DFT results

Formula & Symmetry & System & Method & Remark & Result \\
\hline
Tl2CeNp2Se6 & C2/m & - & r2SCAN+rVV10 & - & energy above the convex hull 43 meV per atom; energy of cohesion 4.67 eV atom⁻¹; theoretical density 7.01 g/cm³; ΔEf with SOC -1.429 eV atom⁻¹ \\
Zr2TaW2C3(110) slab & I4/mmm & - & DFT (r2SCAN) & - & specific surface energy 2.2 J/m² \\
S & P3221 & - & derived from diffusion Monte Carlo on cohesion (with LDA's fixed nodes) and from the RPA on formation and cohesion (on r2SCAN's orbitals) & - & RPA underbinding in the cohesive energy 0.09 eV atom⁻¹ \\
NaTa3N5 & Cmcm & electrons & r2SCAN + SOC & The undoped crystal's own electrons and holes change the coefficient by 10 μV/K or more up to 10²¹ per cm³ at 300 K, up to 10²¹ at 600 K and up to 10²¹ at 900 K, and the second set's often at heavier doping and lower temperature too. Those values, of which some even have their sign reversed, hang on the overlap, and on giving electrons and holes the same relaxation time. r2SCAN can close a real gap. HSE06 gives these bands no gap & Seebeck coefficient α for a doping density of 1e+18/cm³ at 600 K 9 μV/K; Seebeck coefficient α for a doping density of 1e+19/cm³ at 600 K 9 μV/K; Seebeck coefficient α for a doping density of 1e+20/cm³ at 600 K 10 μV/K; Seebeck coefficient α for a doping density of 1e+21/cm³ at 600 K 15 μV/K \\
Ti4CoCuAl4 & P4mm & SL with (m, n) = (2, 2) & hybrid DFT (HSE06) & doubtful: it includes the strain energy of another functional's geometry & enthalpy of formation -0.4 eV atom⁻¹ \\
BaMg4Sn8 & I4/mmm & - & DFT (r2SCAN) & - & CIELAB lightness L* 89; CIE 1976 a* coordinate 0.00; CIELAB b* (+ yellow, − blue) 1; CIELAB chroma 1 \\
K2YBiSe4 & P2/m & - & DFT (r2SCAN) & - & theoretical density 4.814 g/cm³; mean nearest-neighbour (NN) spacing 3.007 Å; lattice parameter a 7.383 Å; lattice parameter b 4.239 Å; c-axis lattice parameter 8.006 Å; conventional unit-cell parameter β 107.7 deg \\
Nb4BBi2 & I4/m & - & DFT (r2SCAN) & - & elastic modulus c16 2.1 GPa \\